Computed values

With DFT-r2SCAN, we obtain for Fe3Ni4Sb4 (space group P-43m) (elements: metals) a lowest formation energy of an A_B + B_A antisite defect pair of 0.79 eV. Calculations on magnesium cadmium telluride (Mg₄CdTe₅) (space group P3m1) with DFT-r2SCAN yield a lowest formation energy of an A_B + B_A antisite defect pair of 0.00 eV. Calculations on half-Heusler ZrCoSb with DFT-r2SCAN (remark: another defect is cheaper) yield a lowest formation energy of an A_B + B_A antisite defect pair of 5.72 eV. With DFT-HSE06, we obtain for PZT 75/25 (space group I4mm) a lowest formation energy of an A_B + B_A antisite defect pair of 0.04 eV. With DFT-r2SCAN, we obtain for intermetallic Mg₃Ir₄Sn (space group Im3̄m) (elements: metals) a lowest formation energy of an A_B + B_A antisite defect pair of 0.28 eV. With DFT-r2SCAN, we obtain for intermetallic Fe₄Co (space group I4/m) (elements: metals) a lowest formation energy of an A_B + B_A antisite defect pair of 0.12 eV. With DFT-HSE06, we obtain for barium aluminum nitride (Ba₃AlN₃) (space group P1̄) a lowest formation energy of an A_B + B_A antisite defect pair of 2.60 eV. Calculations on Ag₃Mg₂AsO₆ (space group C2/m) with DFT-r2SCAN yield a lowest formation energy of an A_B + B_A antisite defect pair of 2.88 eV. Calculations on Mg5TeSe3S (space group R3m) (elements: metals) with HSE06+D3 yield a lowest formation energy of an A_B + B_A antisite defect pair of 6.47 eV. With r2SCAN+rVV10, we obtain for CuSn2Sb3 (space group Cc) a lowest formation energy of an A_B + B_A antisite defect pair of 0.51 eV.